{"compound": "BeCdTe₃Zn", "space_group": "No. 9", "method": "SevenNet-0 (machine-learned potential)", "volume of the unit cell (Z = 4) [Å³]": 695.0}
{"compound": "CrMoO₆", "space_group": "No. 123", "method": "DFT (LDA)", "cell volume V (8 atoms) [Å³]": 99.50}
{"compound": "AlB4P5", "space_group": "Imm2", "method": "DFT (PBEsol)", "unit cell volume [Å³]": 261.6, "number of formula units Z": 2, "volume per atom [Å³]": 13.08}
{"compound": "RbKSc2P2O", "space_group": "I4mm", "method": "DFT (r2SCAN)", "cell volume [Å³]": 320.4, "number of atoms in the cell": 14, "volume per atom [Å³]": 22.89}
{"compound": "Cs2AuCl", "space_group": "Cmcm", "method": "PET-MAD-S 1.6 (machine-learned potential)", "cell volume V [Å³]": 666.0, "number of formula units Z": 4, "volume per atom [Å³]": 41.63}
{"compound": "Sr2FeO3Cl", "space_group": "P4/nmm", "method": "MACE-MPA-0 (machine-learned potential)", "remark": "not the ground state", "cell volume [Å³]": 231.5, "number of formula units Z": 2, "volume per atom [Å³]": 16.54}
{"compound": "Fe₃Ge₂Mn₂Ni", "space_group": "No. 115", "method": "DFT (r2SCAN)", "unit cell volume (8 atoms) [Å³]": 99.84, "volume per atom [Å³]": 12.48}
{"compound": "CdPb₄STe₄", "space_group": "No. 160", "method": "rev-vdW-DF2", "conventional cell volume (hexagonal axes, Z = 3) [Å³]": 980.3}
{"compound": "Fe₈V", "space_group": "No. 139", "method": "MACE-MPA-0 (machine-learned potential)", "volume of the conventional unit cell (18 atoms) [Å³]": 215.4}
{"compound": "MgInGa14", "space_group": "Amm2", "method": "DFT (r2SCAN)", "cell volume [Å³]": 603.5, "number of atoms in the cell": 32}
{"compound": "K2Nd2Sb2O", "space_group": "I4/mmm", "method": "DFT (PBEsol)", "unit cell volume [Å³]": 431.3, "number of atoms in the cell": 14}
{"compound": "Ag₆Mg₅Zn", "space_group": "No. 71", "method": "DFT (r2SCAN)", "unit cell volume (Z = 2) [Å³]": 421.4}
{"compound": "bismuth tungstate", "space_group": "No. 41", "method": "DFT (r2SCAN)", "volume of the conventional unit cell [Å³]": 501.8, "number of atoms in the cell": 36}
{"compound": "MgHg2Zn3Se6", "space_group": "Pmm2", "method": "DFT (r2SCAN)", "cell volume (Z = 1) [Å³]": 305.4}
{"compound": "As₃Cs₅O₁₀", "space_group": "No. 92", "method": "DFT (r2SCAN)", "volume of the conventional unit cell (Z = 4) [Å³]": 1526, "volume per atom [Å³]": 21.19}
{"compound": "InZrBr5", "space_group": "C2/c", "method": "r2SCAN+rVV10", "unit-cell volume (Z = 4) [Å³]": 902.2}
{"compound": "PbSi4Ge5", "space_group": "I-4m2", "method": "DFT (PBE)", "cell volume (20 atoms) [Å³]": 477.4}
{"compound": "Sc₂Se₄Zr", "space_group": "No. 65", "method": "DFT (r2SCAN)", "unit cell volume [Å³]": 316.5, "number of formula units Z": 2, "volume per atom [Å³]": 22.61}
{"compound": "Ni₅O₆", "space_group": "No. 12", "method": "r2SCAN+U", "cell volume V (22 atoms) [Å³]": 211.4, "volume per atom [Å³]": 9.610}
{"compound": "P3N5", "space_group": "P21/c", "method": "DFT (r2SCAN)", "unit cell volume [Å³]": 362.2, "number of formula units Z": 4}
{"compound": "SrBi2O6", "space_group": "P-31m", "method": "DFT (r2SCAN)", "volume of the unit cell [Å³]": 145.0, "number of atoms in the cell": 9}
{"compound": "AlCu₅Hg₂", "space_group": "No. 139", "method": "vdW-DF3-opt2", "unit-cell volume [Å³]": 227.4, "number of atoms in the cell": 16}
{"compound": "BeS₂Te₂Zn₃", "space_group": "No. 38", "method": "PET-OMat-S+D3(BJ) (machine-learned potential)", "cell volume [Å³]": 352.5, "number of atoms in the cell": 16}
{"compound": "As₂BrClHg₄", "space_group": "No. 51", "method": "r2SCAN+D4", "unit cell volume [Å³]": 472.6, "number of formula units Z": 2}